According to r2SCAN meta-GGA, a-Fe–B–P (61 at.% Fe, 20 at.% B and 19 at.% P) (remark: a learned potential made the glass) has a density of 6.69 g/cm^3.